First-principles data

Task: estimate the r2SCAN+rVV10 shifted to the HSE06 gap result for C11H10N2O2 (P21).
Answer: optical absorption edge at 1 μm⁻¹ (direct transitions only) 4.42 eV, theoretical absorption onset relative to the band gap 0.04 eV, optical absorption edge at 10 μm⁻¹ (direct transitions only) 4.58 eV, direct optical absorption coefficient α at λ = 589 nm 0.00 per μm and ideal PCE at 0.5 μm absorber thickness (direct transitions only) 0.0 %

Task: estimate the r2SCAN+rVV10 shifted to the HSE06 gap result for orthorhombic C2H8N2S2Zn2 (Pbca).
Answer: optical absorption edge at 1 μm⁻¹ (direct transitions only) 4.53 eV, theoretical absorption onset relative to the band gap 0.03 eV, optical absorption edge at 10 μm⁻¹ (direct transitions only) 5.07 eV, direct optical absorption coefficient α at λ = 589 nm 0.00 per μm and ideal PCE at 0.5 μm absorber thickness (direct transitions only) 0.0 %

Task: estimate the r2SCAN shifted to the HSE06 gap result for orthorhombic Al2O3 (aluminum(III) oxide) (Pnnm).
Answer: optical absorption edge at 1 μm⁻¹ (direct transitions only) 5.39 eV, theoretical absorption onset relative to the band gap 0.18 eV, optical absorption edge at 10 μm⁻¹ (direct transitions only) 7.75 eV, direct optical absorption coefficient α at λ = 589 nm 0.00 per μm and ideal PCE at 0.5 μm absorber thickness (direct transitions only) 0.0 %

Task: estimate the r2SCAN+rVV10 shifted to the HSE06 gap result for hexagonal K2S (dipotassium monosulfide) (P63/mmc).
Answer: optical absorption edge at 1 μm⁻¹ (direct transitions only) 3.50 eV, theoretical absorption onset relative to the band gap 0.26 eV, optical absorption edge at 10 μm⁻¹ (direct transitions only) 4.66 eV, direct optical absorption coefficient α at λ = 589 nm 0.00 per μm and ideal PCE at 0.5 μm absorber thickness (direct transitions only) 1.5 %

Task: estimate the r2SCAN+rVV10 shifted to the HSE06 gap result for trigonal RbCaNpBr6 (P-31c).
Answer: optical absorption edge at 1 μm⁻¹ (direct transitions only) 5.01 eV, theoretical absorption onset relative to the band gap 1.22 eV, optical absorption edge at 10 μm⁻¹ (direct transitions only) 5.11 eV, direct optical absorption coefficient α at λ = 589 nm 0.00 per μm and ideal PCE at 0.5 μm absorber thickness (direct transitions only) 0.1 %

Task: estimate the r2SCAN+rVV10 shifted to the HSE06 gap result for monoclinic BeSnF4 (P21/m).
Answer: optical absorption edge at 1 μm⁻¹ (direct transitions only) 6.00 eV, theoretical absorption onset relative to the band gap 0.36 eV, optical absorption edge at 10 μm⁻¹ (direct transitions only) 6.06 eV, direct optical absorption coefficient α at λ = 589 nm 0.00 per μm and ideal PCE at 0.5 μm absorber thickness (direct transitions only) 0.0 %

Q: What does r2SCAN shifted to the HSE06 gap give for monoclinic SrAg2GeF8 (P2/m)?
A: The optical absorption edge at 1 μm⁻¹ (direct transitions only) is 4.93 eV, the theoretical absorption onset relative to the band gap is 1.22 eV, the optical absorption edge at 10 μm⁻¹ (direct transitions only) is 7.04 eV, the direct optical absorption coefficient α at λ = 589 nm is 0.00 per μm and the ideal PCE at 0.5 μm absorber thickness (direct transitions only) is 0.0 %.

Task: estimate the r2SCAN shifted to the HSE06 gap + SOC result for rhombohedral AcIClF (R3m).
Answer: optical absorption edge at 1 μm⁻¹ (direct transitions only) 4.42 eV, theoretical absorption onset relative to the band gap 0.08 eV, optical absorption edge at 10 μm⁻¹ (direct transitions only) 5.46 eV, direct optical absorption coefficient α at λ = 589 nm 0.00 per μm and ideal PCE at 0.5 μm absorber thickness (direct transitions only) 0.0 %

Task: estimate the r2SCAN shifted to the HSE06 gap result for monoclinic TcP2O7 (P21).
Answer: optical absorption edge at 1 μm⁻¹ (direct transitions only) 3.74 eV, theoretical absorption onset relative to the band gap 0.14 eV, optical absorption edge at 10 μm⁻¹ (direct transitions only) 3.94 eV, direct optical absorption coefficient α at λ = 589 nm 0.00 per μm and ideal PCE at 0.5 μm absorber thickness (direct transitions only) 0.5 %

Q: What does r2SCAN+rVV10 shifted to the HSE06 gap give for triclinic C5H6F6O2 (P1)?
A: The optical absorption edge at 1 μm⁻¹ (direct transitions only) is 7.77 eV, the theoretical absorption onset relative to the band gap is 0.11 eV, the optical absorption edge at 10 μm⁻¹ (direct transitions only) is 8.76 eV, the direct optical absorption coefficient α at λ = 589 nm is 0.00 per μm and the ideal PCE at 0.5 μm absorber thickness (direct transitions only) is 0.0 %.

Q: What does r2SCAN+U shifted to the HSE06 gap give for monoclinic NaMn(CO3)(PO4) (P21)?
A: The optical absorption edge at 1 μm⁻¹ (direct transitions only) is 3.65 eV, the theoretical absorption onset relative to the band gap is 0.11 eV, the optical absorption edge at 10 μm⁻¹ (direct transitions only) is 3.78 eV, the direct optical absorption coefficient α at λ = 589 nm is 0.00 per μm and the ideal PCE at 0.5 μm absorber thickness (direct transitions only) is 0.8 %.

Task: estimate the r2SCAN shifted to the HSE06 gap result for trigonal Cm2O2Se (P-3m1).
Answer: optical absorption edge at 1 μm⁻¹ (direct transitions only) 3.46 eV, theoretical absorption onset relative to the band gap 0.57 eV, optical absorption edge at 10 μm⁻¹ (direct transitions only) 3.96 eV, direct optical absorption coefficient α at λ = 589 nm 0.00 per μm and ideal PCE at 0.5 μm absorber thickness (direct transitions only) 1.9 %

Q: What does r2SCAN shifted to the HSE06 gap give for rhombohedral NaAg2Be2F7 (R32)?
A: The optical absorption edge at 1 μm⁻¹ (direct transitions only) is 4.94 eV, the theoretical absorption onset relative to the band gap is 0.68 eV, the optical absorption edge at 10 μm⁻¹ (direct transitions only) is 6.23 eV, the direct optical absorption coefficient α at λ = 589 nm is 0.00 per μm and the ideal PCE at 0.5 μm absorber thickness (direct transitions only) is 0.0 %.

Task: estimate the r2SCAN shifted to the HSE06 gap result for trigonal RbLiPbF6 (P-31c).
Answer: optical absorption edge at 1 μm⁻¹ (direct transitions only) 5.82 eV, theoretical absorption onset relative to the band gap 0.12 eV, optical absorption edge at 10 μm⁻¹ (direct transitions only) 6.15 eV, direct optical absorption coefficient α at λ = 589 nm 0.00 per μm and ideal PCE at 0.5 μm absorber thickness (direct transitions only) 0.0 %

Task: estimate the r2SCAN+rVV10 shifted to the HSE06 gap result for trigonal K3Br2Cl (P-3m1).
Answer: optical absorption edge at 1 μm⁻¹ (direct transitions only) 5.81 eV, theoretical absorption onset relative to the band gap 0.03 eV, optical absorption edge at 10 μm⁻¹ (direct transitions only) 6.70 eV, direct optical absorption coefficient α at λ = 589 nm 0.00 per μm and ideal PCE at 0.5 μm absorber thickness (direct transitions only) 0.0 %

Q: What does r2SCAN shifted to the HSE06 gap give for ScNpO4(OH)2 (P-1)?
A: The optical absorption edge at 1 μm⁻¹ (direct transitions only) is 3.28 eV, the theoretical absorption onset relative to the band gap is 0.29 eV, the optical absorption edge at 10 μm⁻¹ (direct transitions only) is 4.27 eV, the direct optical absorption coefficient α at λ = 589 nm is 0.00 per μm and the ideal PCE at 0.5 μm absorber thickness (direct transitions only) is 2.2 %.

Task: estimate the r2SCAN shifted to the HSE06 gap result for monoclinic Rb2NaGaO3 (C2/m).
Answer: optical absorption edge at 1 μm⁻¹ (direct transitions only) 4.45 eV, theoretical absorption onset relative to the band gap 0.19 eV, optical absorption edge at 10 μm⁻¹ (direct transitions only) 5.21 eV, direct optical absorption coefficient α at λ = 589 nm 0.00 per μm and ideal PCE at 0.5 μm absorber thickness (direct transitions only) 0.0 %

Task: estimate the r2SCAN shifted to the HSE06 gap result for trigonal SrGeSeO6 (P-31c).
Answer: optical absorption edge at 1 μm⁻¹ (direct transitions only) 5.21 eV, theoretical absorption onset relative to the band gap 0.34 eV, optical absorption edge at 10 μm⁻¹ (direct transitions only) 5.67 eV, direct optical absorption coefficient α at λ = 589 nm 0.00 per μm and ideal PCE at 0.5 μm absorber thickness (direct transitions only) 0.0 %

Task: estimate the r2SCAN+rVV10 shifted to the HSE06 gap result for triclinic C3H6N8Na2O4 (P-1).
Answer: optical absorption edge at 1 μm⁻¹ (direct transitions only) 4.64 eV, theoretical absorption onset relative to the band gap 0.28 eV, optical absorption edge at 10 μm⁻¹ (direct transitions only) 4.68 eV, direct optical absorption coefficient α at λ = 589 nm 0.00 per μm and ideal PCE at 0.5 μm absorber thickness (direct transitions only) 0.0 %

Task: estimate the r2SCAN+rVV10 shifted to the HSE06 gap result for rhombohedral SmHCl2 (R3m) (remark: 4f levels left out).
Answer: optical absorption edge at 1 μm⁻¹ (direct transitions only) 5.32 eV, theoretical absorption onset relative to the band gap 0.00 eV, optical absorption edge at 10 μm⁻¹ (direct transitions only) 5.44 eV, direct optical absorption coefficient α at λ = 589 nm 0.00 per μm and ideal PCE at 0.5 μm absorber thickness (direct transitions only) 0.0 %

Q: What does r2SCAN+U+rVV10 shifted to the HSE06 gap give for monoclinic MnSn3Br6Cl2 (C2/m)?
A: The optical absorption edge at 1 μm⁻¹ (direct transitions only) is 2.93 eV, the theoretical absorption onset relative to the band gap is 0.23 eV, the optical absorption edge at 10 μm⁻¹ (direct transitions only) is 3.33 eV, the direct optical absorption coefficient α at λ = 589 nm is 0.00 per μm and the ideal PCE at 0.5 μm absorber thickness (direct transitions only) is 4.9 %.

Task: estimate the r2SCAN shifted to the HSE06 gap result for Rb2Cu2Si8O19 (P21/m).
Answer: optical absorption edge at 1 μm⁻¹ (direct transitions only) 4.71 eV, theoretical absorption onset relative to the band gap 0.01 eV, optical absorption edge at 10 μm⁻¹ (direct transitions only) 4.71 eV, direct optical absorption coefficient α at λ = 589 nm 0.00 per μm and ideal PCE at 0.5 μm absorber thickness (direct transitions only) 0.0 %

Task: estimate the r2SCAN+rVV10 shifted to the HSE06 gap result for monoclinic C14H15NO4 (C2/c).
Answer: optical absorption edge at 1 μm⁻¹ (direct transitions only) 4.68 eV, theoretical absorption onset relative to the band gap 0.32 eV, optical absorption edge at 10 μm⁻¹ (direct transitions only) 4.82 eV, direct optical absorption coefficient α at λ = 589 nm 0.00 per μm and ideal PCE at 0.5 μm absorber thickness (direct transitions only) 0.0 %

Task: estimate the r2SCAN+rVV10 shifted to the HSE06 gap result for tetragonal NaAc5S8 (I-4).
Answer: optical absorption edge at 1 μm⁻¹ (direct transitions only) 3.49 eV, theoretical absorption onset relative to the band gap 0.36 eV, optical absorption edge at 10 μm⁻¹ (direct transitions only) 3.82 eV, direct optical absorption coefficient α at λ = 589 nm 0.00 per μm and ideal PCE at 0.5 μm absorber thickness (direct transitions only) 1.6 %